DFT-r2SCAN gives O$_3$TeY$_3$ in #148 a 4d-projected electron count per Y site in the occupied bands of 1.4, an occupied Y 4d band centre relative to the VBM of -4.95 eV, a 2p-projected electron count per O site in the occupied bands of 4.9, an occupied O 2p band centre relative to the VBM of -5.61 eV, a 5s-projected electron count per Te site in the occupied bands of 1.6 and an occupied Te 5s band centre relative to the VBM of -12.12 eV.

DFT-r2SCAN predicts that F$_6$MgRh in #148 has a 4d-projected electron count per Rh site in the occupied bands of 6.6, an occupied Rh 4d band centre relative to the VBM of -3.29 eV, a 2p-projected electron count per F site in the occupied bands of 5.6 and an occupied F 2p band centre relative to the VBM of -3.76 eV.

DFT-r2SCAN gives AgCa$_2$Ge$_2$Si in #69 a 3p-projected electron count per Si site in the occupied bands of 3.5 and an E$_F$-referenced center of mass of the occupied Si 3p partial DOS of -3.15 eV.

DFT-r2SCAN predicts that ScSe$_5$Y$_4$ in #87 has a 4d-projected electron count per Y site in the occupied bands of 2.2, a 3d-projected electron count per Sc site in the occupied bands of 1.9, an E$_F$-referenced center of mass of the occupied Sc 3d partial DOS of -2.93 eV, a 4p-projected electron count per Se site in the occupied bands of 4.6 and an E$_F$-referenced center of mass of the occupied Se 4p partial DOS of -5.30 eV.

r²SCAN+rVV10 predicts that C7H10N2O in Pca21 has a 2p-projected electron count per N site in the occupied bands of 3.7 and an occupied N 2p band centre relative to the VBM of -4.85 eV.

DFT-r2SCAN predicts that Al$_3$CaCu$_2$ in #191 has a 3d-projected electron count per Cu site in the occupied bands of 9.7, an E$_F$-referenced center of mass of the occupied Cu 3d partial DOS of -3.65 eV, a 3p-projected electron count per Al site in the occupied bands of 2.7 and an E$_F$-referenced center of mass of the occupied Al 3p partial DOS of -3.21 eV.

r²SCAN+rVV10 predicts that C8H20Cu4N2O18P4 in P-1 has a 2p-projected electron count per C site in the occupied bands of 2.8, an occupied C 2p band centre relative to the VBM of -5.41 eV, a 3p-projected electron count per P site in the occupied bands of 1.3, an occupied P 3p band centre relative to the VBM of -5.93 eV, a 2p-projected electron count per O site in the occupied bands of 5.0 and an occupied O 2p band centre relative to the VBM of -4.07 eV.

DFT-r2SCAN predicts that Fe$_{15}$Mn in #221 has a 3d-projected electron count per Mn site in the occupied bands of 5.5, an E$_F$-referenced center of mass of the occupied Mn 3d partial DOS of -3.84 eV, a 3d-projected electron count per Fe site in the occupied bands of 6.8 and an E$_F$-referenced center of mass of the occupied Fe 3d partial DOS of -2.44 eV.

r²SCAN+rVV10 predicts that AgBaCl$_4$K in #11 has a 3p-projected electron count per Cl site in the occupied bands of 5.7 and an occupied Cl 3p band centre relative to the VBM of -2.19 eV.

DFT-r2SCAN gives K$_4$O$_5$Te in #79 a 3p-projected electron count per K site in the occupied bands of 6.0, an occupied K 3p band centre relative to the VBM of -12.32 eV, a 5s-projected electron count per Te site in the occupied bands of 0.7, an occupied Te 5s band centre relative to the VBM of -8.55 eV, a 5p-projected electron count per Te site in the occupied bands of 1.4 and an occupied Te 5p band centre relative to the VBM of -4.45 eV.

DFT-r2SCAN gives BaCa3(CO3)4 in R32 a 5p-projected electron count per Ba site in the occupied bands of 5.9, an occupied Ba 5p band centre relative to the VBM of -10.81 eV, a 2p-projected electron count per C site in the occupied bands of 1.4, an occupied C 2p band centre relative to the VBM of -5.97 eV, a 2p-projected electron count per O site in the occupied bands of 4.9 and an occupied O 2p band centre relative to the VBM of -3.16 eV.

DFT-r2SCAN predicts that Ru$_4$Ti$_5$V in #123 has a 3d-projected electron count per Ti site in the occupied bands of 2.8, an E$_F$-referenced center of mass of the occupied Ti 3d partial DOS of -2.44 eV, a 3d-projected electron count per V site in the occupied bands of 3.9, an E$_F$-referenced center of mass of the occupied V 3d partial DOS of -1.67 eV, a 4d-projected electron count per Ru site in the occupied bands of 7.4 and an E$_F$-referenced center of mass of the occupied Ru 4d partial DOS of -2.99 eV.

r²SCAN+U+rVV10 gives BiCu3O2(SeO3)2Cl in Pmmn a 6s-projected electron count per Bi site in the occupied bands of 1.8, an occupied Bi 6s band centre relative to the VBM of -8.19 eV, a 6p-projected electron count per Bi site in the occupied bands of 1.2, an occupied Bi 6p band centre relative to the VBM of -4.47 eV, a 3d-projected electron count per Cu site in the occupied bands of 9.2 and an occupied Cu 3d band centre relative to the VBM of -3.45 eV.

DFT-r2SCAN gives CeNa$_2$PuS$_4$ in #10 a 5d-projected electron count per Ce site in the occupied bands of 1.7, a 4f-projected electron count per Ce site in the occupied bands of 1.2, an occupied Ce 4f band centre relative to the VBM of -0.29 eV, a 6d-projected electron count per Pu site in the occupied bands of 2.0, a 5f-projected electron count per Pu site in the occupied bands of 5.3 and an occupied Pu 5f band centre relative to the VBM of -1.17 eV.

DFT-r2SCAN gives CoRuRh2 in Pmmm a 3d-projected electron count per Co site in the occupied bands of 7.6, an E$_F$-referenced center of mass of the occupied Co 3d partial DOS of -2.71 eV, a 4d-projected electron count per Ru site in the occupied bands of 7.2, an E$_F$-referenced center of mass of the occupied Ru 4d partial DOS of -3.16 eV, a 4d-projected electron count per Rh site in the occupied bands of 8.2 and an E$_F$-referenced center of mass of the occupied Rh 4d partial DOS of -3.25 eV.

DFT-r2SCAN gives Li$_6$O$_6$RbTa in #166 a 4p-projected electron count per Rb site in the occupied bands of 5.9, an occupied Rb 4p band centre relative to the VBM of -9.87 eV, a 5d-projected electron count per Ta site in the occupied bands of 2.4, an occupied Ta 5d band centre relative to the VBM of -3.20 eV, a 2p-projected electron count per O site in the occupied bands of 5.3 and an occupied O 2p band centre relative to the VBM of -1.70 eV.

r²SCAN+U gives Ba$_5$ClMn$_3$O$_{12}$ apatite a 5p-projected electron count per Ba site in the occupied bands of 5.9, an occupied Ba 5p band centre relative to the VBM of -11.18 eV, a 3d-projected electron count per Mn site in the occupied bands of 4.8, an occupied Mn 3d band centre relative to the VBM of -4.30 eV, a 3p-projected electron count per Cl site in the occupied bands of 5.8 and an occupied Cl 3p band centre relative to the VBM of -2.78 eV.

DFT-r2SCAN predicts that BiIn$_2$Zn$_2$ in #127 has a 6s-projected electron count per Bi site in the occupied bands of 1.8, an E$_F$-referenced center of mass of the occupied Bi 6s partial DOS of -10.78 eV, a 6p-projected electron count per Bi site in the occupied bands of 3.4 and an E$_F$-referenced center of mass of the occupied Bi 6p partial DOS of -3.06 eV.

r²SCAN+rVV10 predicts that Ag$_5$AsSe$_4$ in #1 has a 4d-projected electron count per Ag site in the occupied bands of 9.8, an occupied Ag 4d band centre relative to the VBM of -3.94 eV, a 4s-projected electron count per As site in the occupied bands of 1.8, an occupied As 4s band centre relative to the VBM of -10.81 eV, a 4p-projected electron count per As site in the occupied bands of 2.9 and a 4p-projected electron count per Se site in the occupied bands of 4.6.

DFT-r2SCAN predicts that FGd$_3$O$_{12}$Se$_4$ in #186 has a 2p-projected electron count per O site in the occupied bands of 4.9, an occupied O 2p band centre relative to the VBM of -2.37 eV, a 2p-projected electron count per F site in the occupied bands of 5.6 and an occupied F 2p band centre relative to the VBM of -3.73 eV.

DFT-r2SCAN predicts that K2UZrO6 in Fm-3m has a 4d-projected electron count per Zr site in the occupied bands of 1.7, an occupied Zr 4d band centre relative to the VBM of -2.71 eV, a 2p-projected electron count per O site in the occupied bands of 4.8 and an occupied O 2p band centre relative to the VBM of -1.75 eV.

DFT-r2SCAN gives Hf$_4$InPd$_{15}$ in #123 a 5d-projected electron count per Hf site in the occupied bands of 2.7, an E$_F$-referenced center of mass of the occupied Hf 5d partial DOS of -3.44 eV, a 4d-projected electron count per Pd site in the occupied bands of 9.3, an E$_F$-referenced center of mass of the occupied Pd 4d partial DOS of -3.29 eV, a 5s-projected electron count per In site in the occupied bands of 1.2 and an E$_F$-referenced center of mass of the occupied In 5s partial DOS of -5.67 eV.

r²SCAN+rVV10 predicts that C$_{10}$H$_6$CaN$_4$O$_4$ in #141 has a 2p-projected electron count per C site in the occupied bands of 2.5, an occupied C 2p band centre relative to the VBM of -5.22 eV, a 2p-projected electron count per O site in the occupied bands of 4.8, an occupied O 2p band centre relative to the VBM of -2.43 eV, a 2p-projected electron count per N site in the occupied bands of 3.7 and an occupied N 2p band centre relative to the VBM of -3.76 eV.

r²SCAN+rVV10 gives AgCl$_4$RbZn in #11 a 4p-projected electron count per Rb site in the occupied bands of 6.0, an occupied Rb 4p band centre relative to the VBM of -9.55 eV, a 4d-projected electron count per Ag site in the occupied bands of 9.9, an occupied Ag 4d band centre relative to the VBM of -1.50 eV, a 3d-projected electron count per Zn site in the occupied bands of 10 and an occupied Zn 3d band centre relative to the VBM of -5.78 eV.